| compound | space group | functional | result |
|---|---|---|---|
| Hf2Ti2C3 | C2/m | r²SCAN | phonon-limited resistivity at 300 K along the best direction in r2SCAN 13.53 μΩ cm; ratio of the highest to the lowest resistivity by direction in r2SCAN 3.30; phonon-limited resistivity at 77 K by Ziman's formula in r2SCAN 1.57 μΩ cm; rise of the phonon-limited resistivity with temperature at 300 K in r2SCAN 0.478 % per K; Drude lifetime of the electrons at 300 K in r2SCAN 18.5 fs; plasma energy in r2SCAN 3.59 eV |
| Hf6MnFe5 | Immm | r²SCAN | interband ε2 (0.5 eV) 4.7; interband ε2 (0.75 eV) 9.1; interband ε2 (1 eV) 17; interband ε2 (1.25 eV) 19; interband ε2 (1.5 eV) 21; interband ε2 (2 eV) 27 |